Simulation summary

compound & space group & method & result \\
\hline
S8Sn3Zr & #8 & rev-vdW-DF2 & volume of the unit cell 554.0 Å³; number of atoms in the cell 24 \\
ordered CuInTe1.5S0.5 & #5 & PET-OMat-S (machine-learned potential) & unit-cell volume 456.6 Å³; number of atoms in the cell 16 \\
Al2Ga3N3P2 & #160 & PET-OMat-S (machine-learned potential) & unit cell volume (hexagonal axes, Z = 3) 441.4 Å³ \\
Mg6SbZn & #38 & r2SCAN meta-GGA & unit cell volume (16 atoms) 345.4 Å³ \\
ErSi2 & P6/mmm & DFT (PBEsol) & volume of the conventional unit cell (Z = 1) 54.24 Å³ \\
Hf7O16Ti & #1 & r2SCAN meta-GGA & cell volume V 263.8 Å³; number of formula units Z 1 \\
CrSe (chromium monoselenide) & #129 & r2SCAN meta-GGA & unit cell volume (4 atoms) 91.08 Å³; volume per atom 22.77 Å³ \\
Sc2C & R-3m & r2SCAN meta-GGA & unit cell volume (hexagonal axes, 9 atoms) 159.5 Å³ \\